DFT results

When HgZnSe2 (space group P3m1) is calculated with SevenNet-l3i5 (machine-learned potential), the volume of the conventional unit cell (4 atoms) is 108.6 Å³ and the volume per atom is 27.15 Å³.
When indium niobate (InNbO4) (space group Cmmm) is calculated with HSE06, the volume of the conventional unit cell (12 atoms) is 147.3 Å³.
We ran r2SCAN on Mo3Co3C (space group Fd-3m) and found that its volume of the conventional unit cell is 1351 Å³ and its number of formula units Z is 16.
We ran BEEF-vdW on rhenium(III) chloride (ReCl3) (space group R-3m) and found that its volume of the conventional unit cell (hexagonal axes, Z = 18) is 2010 Å³ and its volume per atom is 27.91 Å³.
When ThCo3Cu2 (space group R3m) is calculated with r2SCAN, the volume of the conventional unit cell (hexagonal axes, Z = 3) is 264.1 Å³.
We ran r2SCAN+rVV10 on K5As4 (space group P2_1/c) and found that its volume of the conventional unit cell (Z = 2) is 615.4 Å³.
When MnTi2GeO6 (space group P1) is calculated with r2SCAN+U, the volume of the conventional unit cell (10 atoms) is 105.5 Å³.
When cubic silver(I) phosphate is calculated with PBE, the volume of the conventional unit cell is 228.0 Å³ and the number of formula units Z is 2.
When Cs2LiSbCl6 (space group Fm-3m) is calculated with r2SCAN+rVV10, the volume of the conventional unit cell is 1130 Å³, the number of atoms in the cell is 40 and the volume per atom is 28.26 Å³.
When γ-CsPbI3 (space group Pnma) is calculated with AM05, the volume of the conventional unit cell (Z = 4) is 974.0 Å³.
When ZrTiSi (space group I4/mmm) is calculated with r2SCAN, the volume of the conventional unit cell (12 atoms) is 210.7 Å³.
We ran HSE06 on IrPdPtAgO6 (space group R3) and found that its volume of the conventional unit cell (hexagonal axes) is 343.2 Å³, its number of formula units Z is 3 and its volume per atom is 11.44 Å³.
We ran MACE-MPA-0 (machine-learned potential) on FeCu2Co2Pt4 (space group Cm) and found that its volume of the conventional unit cell is 244.3 Å³ and its number of formula units Z is 2.
When CaPd3O4 (space group Pm-3n) is calculated with r2SCAN, the volume of the conventional unit cell is 191.2 Å³ and the number of atoms in the cell is 16.
When CsNaCl2 (space group Cmcm) is calculated with PBEsol, the volume of the conventional unit cell is 479.8 Å³ and the number of formula units Z is 4.
We ran PBE on K2PtAs2 (space group Cmcm) and found that its volume of the conventional unit cell is 571.4 Å³ and its number of formula units Z is 4.
When Mn2Rh2Ir (space group I4/mmm) is calculated with PBE, the volume of the conventional unit cell is 134.5 Å³ and the number of formula units Z is 2.
We ran PET-OMAD-S (machine-learned potential) on YSbS (space group P4/nmm) and found that its volume of the conventional unit cell (Z = 2) is 138.0 Å³.
We ran HSE06+D3 on NaAlP2Se4S2 (space group P1) and found that its volume of the conventional unit cell is 235.2 Å³ and its number of atoms in the cell is 10.
We ran r2SCAN on NiPt3 (space group R-3m) and found that its volume of the conventional unit cell (hexagonal axes) is 346.6 Å³ and its number of formula units Z is 6.
When zirconium mononitride (ZrN) (space group P6_3/mmc) is calculated with PBE, the volume of the conventional unit cell is 48.54 Å³ and the number of formula units Z is 2.
We ran HISS on La4PtNi3 (space group Pmm2) (remark: doubtful: it relaxed to a cell whose proportions differ from the given one's by over 8%) and found that its volume of the conventional unit cell is 189.5 Å³ and its number of atoms in the cell is 8.
When Ni4Pd3In3 (space group P2/m) is calculated with PBEsol, the volume of the conventional unit cell (Z = 1) is 155.7 Å³.
We ran r2SCAN on ZrTa2Nb6 (space group C2/m) and found that its volume of the conventional unit cell (18 atoms) is 333.2 Å³ and its volume per atom is 18.51 Å³.
When scandium(III) oxide (Sc2O3) (space group R-3c) is calculated with rigid-ion Morse (force field), the volume of the conventional unit cell (hexagonal axes, Z = 6) is 352.3 Å³ and the volume per atom is 11.74 Å³.
When CdSnN2 (space group P-4m2) is calculated with PET-OMat-S (machine-learned potential), the volume of the conventional unit cell (4 atoms) is 64.25 Å³ and the volume per atom is 16.06 Å³.
We ran r2SCAN+rVV10 on Sr2Ca2As2O (space group I4/mmm) and found that its volume of the conventional unit cell (Z = 2) is 339.8 Å³.
When In3Ga2As4Sb (space group R3m) is calculated with PBEsol, the volume of the conventional unit cell (hexagonal axes) is 815.5 Å³ and the number of formula units Z is 3.
When RhAgZn2 (space group P4/mmm) is calculated with r2SCAN, the volume of the conventional unit cell (4 atoms) is 57.56 Å³.
We ran PBE+U on Na2NiSbF7 (space group Imma) and found that its volume of the conventional unit cell is 638.9 Å³ and its number of formula units Z is 4.
We ran PBEsol on Hf3Si (space group Pm-3m) and found that its volume of the conventional unit cell is 75.08 Å³ and its number of atoms in the cell is 4.
When osmium disulfide (OsS2) (space group Pnnm) is calculated with r2SCAN, the volume of the conventional unit cell (Z = 2) is 93.24 Å³ and the volume per atom is 15.54 Å³.